Computed values

Within r2SCAN meta-GGA, Pd5CuAl4 (space group P4/mmm) is found to have an unscreened intraband plasma energy of 6.99 eV, a minimum principal-axis bare plasma energy ħω_p,min of 6.00 eV, a ħω of the lowest plasmon of 17.24 eV, a LSPR quality factor −ε′/ε″ (λ = 633 nm) of 1.4, an absorptance averaged over the solar spectrum in the opaque limit of 29 % and a T_lum (film thickness 10 nm) of 49 %.